We ran HSE on LiTl2CrF6 (lithium thallium chromium fluoride) (#225) and found that its unit-cell volume is 574.4 Å³, its number of atoms in the cell is 40 and its volume per atom is 14.36 Å³.
When CuScS2 (copper scandium sulfide) (#186) is calculated with r²SCAN, the unit-cell volume (Z = 2) is 145.0 Å³ and the volume per atom is 18.13 Å³.
We ran rVV10 on YTeBr (#59) and found that its unit-cell volume is 210.2 Å³ and its number of formula units Z is 2.
When Ba11BiCu6W6O36 (#1) is calculated with r2SCAN+U, the unit-cell volume is 828.6 Å³, the number of formula units Z is 1 and the volume per atom is 13.81 Å³.
When LaZnGe2 (Cmcm) is calculated with GGA-PBEsol, the unit-cell volume is 332.4 Å³ and the number of formula units Z is 4.
When Ba3InP3 (barium indium phosphide) (#62) is calculated with r2SCAN+rVV10, the unit-cell volume is 873.6 Å³, the number of atoms in the cell is 28 and the volume per atom is 31.20 Å³.
When Li2BeSiS4 (I-4) is calculated with r2SCAN+rVV10, the unit-cell volume (16 atoms) is 281.6 Å³.
When Mn2GeTe3 (#166) is calculated with r2SCAN+rVV10, the unit-cell volume (hexagonal axes, 36 atoms) is 895.3 Å³.
When Ca4Pd4MgZn (C2/m) is calculated with HSE, the unit-cell volume is 448.1 Å³ and the number of formula units Z is 2.
We ran r²SCAN on La2CuAlS5 (lanthanum copper aluminum sulfide) (#36) and found that its unit-cell volume is 763.6 Å³, its number of formula units Z is 4 and its volume per atom is 21.21 Å³.
When Sc4B3Bi (#65) is calculated with r²SCAN, the unit-cell volume (Z = 2) is 284.5 Å³ and the volume per atom is 17.78 Å³.
We ran HSE on kesterite Cu2ZnGeTe4 and found that its unit-cell volume is 440.5 Å³ and its number of formula units Z is 2.